Calculated properties

AcHgO₆I (space group P312), +1% biaxial strain parallel to (101̄0); r2SCAN+rVV10; mean atomic volume 15.6 Å^3/atom
TiTa₂Ge₆ (space group C222); r2SCAN; mean atomic volume 15.9 Å^3/atom
Rb3VO3S (space group P21/m); r2SCAN; mean atomic volume 22.9 Å^3/atom
CoGa₂VTe₆ (space group P3m1); HSE06+D3; mean atomic volume 27.0 Å^3/atom